Simulation summary

N-type carriers in 4H-cadmium bromide was studied in r²SCAN + spin-orbit coupling, where its (PF/τ)_max (300 K) equals 2.2 ×10¹⁰ W/(m K² s) and its (PF/τ)_max (600 K) equals 6.1 ×10¹⁰ W/(m K² s).

Within DFT-r2SCAN, CsSbTeO6 (space group P312) is found to have a 5p-projected electron count per Cs site in the occupied bands of 6.0, a VBM-referenced center of mass of the occupied Cs 5p partial DOS of -5.02 eV, a 5s-projected electron count per Sb site in the occupied bands of 0.7, a VBM-referenced center of mass of the occupied Sb 5s partial DOS of -7.49 eV, a 5p-projected electron count per Sb site in the occupied bands of 1.1 and a VBM-referenced center of mass of the occupied Sb 5p partial DOS of -3.96 eV.

Within DFT-r2SCAN, YPdAs2 (space group I4/mmm, #139) is found to have a real part of the relative permittivity at 633 nm of -3.3 and a dielectric loss factor ε″ at 633 nm wavelength of 11.

Zr3Ni2IrAl3 (space group P-62m, #189) was studied in DFT-r2SCAN, where its plasma frequency ωp equals 3.38 eV, its square root of the mean-square Fermi velocity equals 3.35 ×10⁵ m/s, its bulk resistivity × electron mean free path equals 15.0 ×10⁻¹⁶ Ω m², its minimum plasma frequency equals 2.15 eV, its plasma frequency along the direction where it is highest equals 5.00 eV and its product of resistivity and electron mean free path along the most favourable axis equals 7.10 ×10⁻¹⁶ Ω m².

Within r²SCAN+rVV10, amorphous B78Si13H9 at 1.985 g/cm³ (remark: a learned potential made the glass; this method failed its lab check; its conductivities tend to be low) is found to have a vibrational thermal conductivity at 100 K in the Allen–Feldman model of 0.340 W/(m K), a vibrational thermal conductivity at 150 K in the Allen–Feldman model of 0.524 W/(m K), a vibrational thermal conductivity at 200 K in the Allen–Feldman model of 0.662 W/(m K), a vibrational thermal conductivity at 250 K in the Allen–Feldman model of 0.764 W/(m K), a vibrational thermal conductivity at 400 K in the Allen–Feldman model of 0.934 W/(m K) and a vibrational thermal conductivity at 500 K in the Allen–Feldman model of 0.989 W/(m K).

La2GaBi4 (space group P-4m2, #115) was studied in r²SCAN+rVV10 (remark: metallic, and in good metals electrons carry most of the heat), where its Pugh's ratio B/G equals 2.31, its longitudinal sound velocity equals 3.07 km/s, its S-wave velocity VS equals 1.61 km/s, its mean sound speed equals 1.80 km/s, its characteristic Debye temperature Θ equals 171 K and its theoretical minimum κL equals 0.35 W/(m K).

Ba3Sc2F12 (space group P4/mbm, #127) was studied in DFT-r2SCAN, where its pressure coefficient of the highest-frequency mode equals 2.4 cm-1/GPa, its mode gamma of the highest-energy phonon equals 0.32, its lowest Grüneisen parameter among modes from 50 cm-1 upward equals 0.17 and its K equals 67 GPa.

Within r²SCAN shifted to the HSE06 gap, Ba3Gd2IrO9 (space group P-3m1, #164) is found to have a computed energy difference ΔE (absorption onset minus band gap) of 0.15 eV, a photon energy at which the direct absorption coefficient reaches 10 μm⁻¹ of 2.70 eV, a direct absorption coefficient at 589 nm of 8.1 per μm and an ideal solar cell efficiency for a 0.5 μm thick absorber with direct absorption only of 24.9 %.